DFT results

- SeO2 (space group P41212): r2SCAN meta-GGA (remark: has imaginary modes) electronic dielectric constant 4.57, n 2.14, n_max − n_min 0.114, optical reflectivity at photon energies below Eg 0.131, αe 5.72 Å³ per formula unit, highest longitudinal-optic (LO) polar mode frequency 870 cm^-1; vs measured: SeO2 (P42/mbc): refractive index = 1.76 (at 589 nm), size of the birefringence = 0.03 (at 589 nm)
- tantalum(110) on top of SrO-terminated cubic perovskite-structured strontium titanate (001): r2SCAN+rVV10 (remark: the interface didn't stay intact; this method failed a lab check: a work of adhesion's change between two substrates) separation work 1.46 J m-2, metal–substrate work of adhesion Wa (not exceeding 2σ_metal) 1.46 J m-2, equilibrium wetting angle θeq 119 degrees
- LaIn (space group Cmcm): r2SCAN meta-GGA avg. Bader vol. (La) 27.1 Å³, avg. Bader vol. (In) 33.2 Å³
- monoclinic LaTaO4 (space group P21/c), La on Ta's site: HSE06 hybrid DFT (remark: further charges may be stable) ε(0/2-) − Ev 1.46 eV, Ec − ε(0/2-) 3.57 eV